formula	space group	theory	result
rhombohedral LiTi₂(AsO₄)₃	R3̄c, No. 167	r²SCAN	nearest neighbours (As–O) 1.68 Å; nearest neighbours (Ti–O) 1.89 Å; nearest neighbours (Li–O) 2.20 Å
orthorhombic Mn₃Pd₃Au₂	Pmmm, No. 47	r²SCAN	nearest neighbours (Mn–Pd) 2.70 Å; nearest neighbours (Mn–Au) 2.74 Å; nearest neighbours (Pd–Au) 2.78 Å
tetragonal Y₂RuAu	P4/mmm, No. 123	r²SCAN	nearest neighbours (Y–Au) 3.02 Å; nearest neighbours (Y–Ru) 3.02 Å
tetragonal ErFe₂Si₂	I4/mmm, No. 139	r²SCAN	nearest neighbours (Si–Si) 2.36 Å; nearest neighbours (Fe–Si) 2.39 Å; nearest neighbours (Er–Si) 2.95 Å
monoclinic Ag₃SF	C2/m, No. 12	r²SCAN	nearest neighbours (Ag–F) 2.18 Å; nearest neighbours (Ag–S) 2.42 Å
orthorhombic Fr₂MnV₂O₆Br₂	Cmm2, No. 35	r²SCAN+U	nearest neighbours (V–O) 1.62 Å; nearest neighbours (Mn–O) 2.03 Å; nearest neighbours (Mn–Br) 2.59 Å; nearest neighbours (Fr–O) 3.26 Å
hexagonal ScIrSn	P6̄2m, No. 189	r²SCAN	nearest neighbours (Ir–Sn) 2.70 Å; nearest neighbours (Sc–Ir) 2.89 Å
ScPd2Ga	P63/mmc	r²SCAN	nearest neighbours (Pd–Ga) 2.58 Å; nearest neighbours (Sc–Pd) 2.85 Å
orthorhombic V₉GaGe₂	Pmmm, No. 47	r²SCAN	nearest neighbours (V–V) 2.34 Å; nearest neighbours (V–Ge) 2.64 Å; nearest neighbours (V–Ga) 2.65 Å
CoIF2	C2/m	r²SCAN+U+rVV10	nearest neighbours (Co–F) 2.02 Å; nearest neighbours (I–I) 3.20 Å
triclinic NiV₂O₆	-	r²SCAN+U	nearest neighbours (V–O) 1.61 Å; nearest neighbours (Ni–O) 1.97 Å
orthorhombic NiAuIn₂	Imm2, No. 44	r²SCAN	nearest neighbours (Ni–In) 2.61 Å; nearest neighbours (Ni–Au) 2.74 Å
Zn3Al12Ge	P4/mmm	r²SCAN	nearest neighbours (Zn–Al) 2.78 Å; nearest neighbours (Al–Al) 2.80 Å; nearest neighbours (Al–Ge) 2.83 Å
rhombohedral BaPd₂AgIn₄	R3̄m, No. 166	r²SCAN	nearest neighbours (Pd–In) 2.76 Å; nearest neighbours (Ag–In) 2.87 Å; nearest neighbours (Ba–In) 3.54 Å
hexagonal Sc₂WAl₃	P6₃/mmc, No. 194	r²SCAN	nearest neighbours (Al–Al) 2.64 Å; nearest neighbours (W–Al) 2.68 Å; nearest neighbours (Sc–Al) 3.02 Å
Na3NpO4(OH)2	Fdd2	r²SCAN	nearest neighbours (O–H) 0.97 Å; nearest neighbours (Np–O) 1.90 Å; nearest neighbours (Na–O) 2.27 Å